{"compound": "amorphous Ge₁₄Te₈₆", "method": "r2SCAN+rVV10", "remark": "a learned potential made the glass", "mean Born charge (Ge) [e]": 2.05, "mean Born charge (Te) [e]": -0.33}
{"compound": "amorphous Sb39Ge8Te53", "method": "r2SCAN+rVV10", "remark": "a learned potential made the glass", "mean Born charge (Ge) [e]": 2.33, "mean Born charge (Sb) [e]": 2.83, "mean Born charge (Te) [e]": -2.44}
{"compound": "amorphous Sb33Ge31S36", "method": "r2SCAN+rVV10", "remark": "a learned potential made the glass", "mean Born charge (Ge) [e]": 1.73, "mean Born charge (S) [e]": -2.40, "mean Born charge (Sb) [e]": 0.96}
{"compound": "amorphous SiO₂-Al₂O₃-ZrO₂ (25 mol% Al₂O₃ and 22.5 mol% ZrO₂, balance SiO₂)", "method": "r2SCAN+rVV10", "remark": "a learned potential made the glass", "mean Born charge (Al) [e]": 2.79, "mean Born charge (O) [e]": -1.83, "mean Born charge (Si) [e]": 3.28, "mean Born charge (Zr) [e]": 4.49}
{"compound": "amorphous In₀.₅₇Ga₀.₃₃Zn₀.₁O₁.₄₅", "method": "r2SCAN+rVV10", "remark": "a learned potential made the glass", "mean Born charge (Ga) [e]": 2.94, "mean Born charge (In) [e]": 3.23, "mean Born charge (O) [e]": -2.09, "mean Born charge (Zn) [e]": 2.15}
{"compound": "amorphous Nb₀.₈₃Ta₀.₁₇O₂.₅", "method": "r2SCAN+rVV10", "remark": "a learned potential made the glass", "mean Born charge (Nb) [e]": 6.44, "mean Born charge (O) [e]": -2.56, "mean Born charge (Ta) [e]": 6.51}
{"compound": "amorphous As₂₉Sb₂₂Se₃₀Te₁₉", "method": "r2SCAN+rVV10", "remark": "a learned potential made the glass", "mean Born charge (As) [e]": 0.63, "mean Born charge (Sb) [e]": 2.96, "mean Born charge (Se) [e]": -2.01, "mean Born charge (Te) [e]": -1.36}
{"compound": "amorphous Si₀.₆₆Ca₀.₃₄OxNy (N/(N+O) = 0.26)", "method": "r2SCAN+rVV10", "remark": "a learned potential made the glass", "mean Born charge (Ca) [e]": 2.39, "mean Born charge (N) [e]": -2.17, "mean Born charge (O) [e]": -1.86, "mean Born charge (Si) [e]": 3.08}
{"compound": "an amorphous solid of 65.0% SiO2, 5.0% B2O3, 17.6% K2O, 7.5% CaO, 4.9% MgO by moles", "method": "r2SCAN+rVV10", "remark": "a learned potential made the glass", "mean Born charge (B) [e]": 1.93, "mean Born charge (Ca) [e]": 2.25, "mean Born charge (K) [e]": 1.18, "mean Born charge (Mg) [e]": 1.89, "mean Born charge (O) [e]": -1.62, "mean Born charge (Si) [e]": 2.99}